First-principles data

Task: estimate the SevenNet-0 (machine-learned potential) result for SnGeSi2O8 (space group Pmmm).
Answer: unit-cell volume 115.7 Å³ and number of formula units Z 1

Task: estimate the r2SCAN result for B₇N₃Sb₂As₂ (space group P1).
Answer: unit-cell volume (Z = 1) 155.4 Å³

Task: estimate the r2SCANh result for TlSe-type indium monotelluride.
Answer: unit-cell volume 531.9 Å³, number of atoms in the cell 16 and volume per atom 33.24 Å³

Q: What does PBEsol give for RuW3Ni2Cu2Al8 (space group Fmmm)?
A: The unit-cell volume (64 atoms) is 865.9 Å³ and the volume per atom is 13.53 Å³.

Task: estimate the r2SCAN result for La₈Sn₅Te (space group I4̄).
Answer: unit-cell volume 945.3 Å³ and number of atoms in the cell 28

Q: What does r2SCAN give for Ni5GaBi (space group P4/mmm)?
A: The unit-cell volume is 94.08 Å³, the number of atoms in the cell is 7 and the volume per atom is 13.44 Å³.

Task: estimate the LDA result for Pb₃HgO₄ (space group P4/mmm).
Answer: unit-cell volume 128.7 Å³ and number of atoms in the cell 8

Task: estimate the rVV10 result for hcp elemental silver (space group P6₃/mmc).
Answer: unit-cell volume (2 atoms) 36.40 Å³

Q: What does r2SCAN give for Mg32Rh31Si32P (space group Cm)?
A: The unit-cell volume is 2951 Å³, the number of atoms in the cell is 192 and the volume per atom is 15.37 Å³.

Q: What does PBEsol give for Hg₂Sn₄Se₅Te (space group P3m1)?
A: The unit-cell volume is 309.0 Å³ and the number of atoms in the cell is 12.

Q: What does PBE0 give for Ga₅PAsSb₃ (space group R3m)?
A: The unit-cell volume (hexagonal axes) is 775.6 Å³, the number of formula units Z is 3 and the volume per atom is 25.85 Å³.

Task: estimate the PET-OMat-S (machine-learned potential) result for Fe₃RuCoNi₂ (space group Amm2).
Answer: unit-cell volume (28 atoms) 331.1 Å³ and volume per atom 11.83 Å³

Task: estimate the r2SCAN result for SrHfCu₄Al₂ (space group P6̄m2).
Answer: unit-cell volume (Z = 1) 141.5 Å³

Task: estimate the vdW-DF3-opt2 result for manganese(II) titanate-I.
Answer: unit-cell volume (hexagonal axes) 318.9 Å³, number of formula units Z 6 and volume per atom 10.63 Å³

Task: estimate the MACE-MPA-0 (a learned potential that was trained on PBE), at its own relaxed structure and not DFT's result for vysotskite (palladium(II) sulfide) (space group P4₂/m).
Answer: unit-cell volume (Z = 8) 288.0 Å³

Task: estimate the PBEsol result for CsVN2 (space group I41/amd).
Answer: unit-cell volume (Z = 4) 283.7 Å³